Calculated properties

rhombohedral LaAlO3 [R-3c], point defect V_La by r2SCAN with HSE06 band edges -> ε(3−/2−) − Ev 1.26 eV, Ec − ε(3−/2−) 4.05 eV